First-principles data

Sr3ScIn4 (P4/mmm) was studied in DFT (r2SCAN), where its (ρλ)_max (worst transport axis) equals 25.9 ×10⁻¹⁶ Ω m². Within DFT (r2SCAN), YCo2B2C (I4/mmm) is found to have a mean atomic volume of 10.7 Å3/atom.